DFT results

YPtIn (Pnma)
functional: DFT-PBE
volume of the unit cell (Z = 4): 266.3 Å³

Ca2NiGa3Al4 (P-4m2)
functional: DFT-HSE06
cell volume V: 191.2 Å³
number of formula units Z: 1

Zr2AuP (Amm2)
functional: DFT-PBEsol
unit cell volume (8 atoms): 146.9 Å³

Mn2CrGa3 (P4/mmm)
functional: PET-OMat-S (machine-learned potential)
remark: not the ground state
unit cell volume: 162.9 Å³
number of atoms in the cell: 12

Sr2Au3Ge (R-3m)
functional: DFT-HSE06
volume of the conventional unit cell (hexagonal axes): 413.5 Å³
number of formula units Z: 3
volume per atom: 22.97 Å³

Rb2AgRhH6 (P-3m1)
functional: PET-MAD-S 1.6 (machine-learned potential)
volume of the unit cell (Z = 1): 164.1 Å³

RbCu5S3 (Pmma)
functional: DFT-r2SCAN
unit cell volume: 324.4 Å³
number of atoms in the cell: 18
volume per atom: 18.02 Å³

GaBN2 (Pmc2_1)
functional: DFT-r2SCAN
unit cell volume (Z = 2): 67.27 Å³

Ca4OS3 (Pmn2_1)
functional: BLYP
conventional cell volume: 425.4 Å³
number of formula units Z: 2

Bi8O13 (P1)
functional: DFT-r2SCAN
volume of the unit cell: 350.3 Å³
number of formula units Z: 1
volume per atom: 16.68 Å³

FePtPd2 (F-43m)
functional: DFT-PBEsol
volume of the unit cell: 229.4 Å³
number of formula units Z: 4

Sr2BN2I (P21/m)
functional: DFT-r2SCAN
cell volume V (Z = 4): 579.6 Å³